Compound  Symmetry  Case  Theory  Remark  Result
V3AlBi  R3m  no spin  r2SCAN+rVV10  -  average volume per atom 18.0 Å^3/atom
Hf₃IrN  Cmcm  -  r²SCAN  -  free-carrier plasma energy without interband screening 2.98 eV; minimum unscreened ħω_p over polarizations 2.25 eV; lowest bulk plasmon energy 15.46 eV; solar absorptance of an opaque sample 47 %; visible light transmittance of a 10 nm film 27 %; hyperbolic spectral bandwidth Δ(ħω) 0.00 eV
Sc₅In₂Al  I4/mmm  -  r²SCAN  -  magnetization 0.23 T; spin polarization at the Fermi level 30 %
Mg₂ZrSn  P4/mmm  -  r²SCAN  -  D(E_F) 0.37 per eV per atom
Ba₃HfTa₄O₁₅  Pc  -  r²SCAN  -  principal component of the electric field gradient at the hafnium site -27.0 ×10²¹ V/m²; Hf quadrupolar asymmetry parameter η_Q 0.73; magnitude of e²qQ/h at the Hf site 2198 MHz; highest pure quadrupole resonance frequency of hafnium 444 MHz
MgCoN  P42/mmc  -  GGA-PBEsol  the magnetic order is undecided  net magnetization 0.00 μB/atom
SrPS₃  P2₁/c  -  B3LYP  -  calculated largest gap near E_F 4.689 eV; calculated energy gap between occupied and unoccupied states 4.689 eV
Ba₃RaPd₂O₆  C2  -  PET-MAD-S 1.6 (machine-learned potential)  -  arithmetic mean of the Voigt and Reuss shear moduli 44.62 GPa; VRH-averaged elastic modulus E 115.0 GPa; highest Gamma-point phonon wavenumber of the calculated cell 564.4 cm⁻¹; Hill-averaged Poisson ratio 0.289; longitudinal sound velocity v_l (polycrystalline) 4.511 km s⁻¹; isotropic aggregate V_S 2.457 km s⁻¹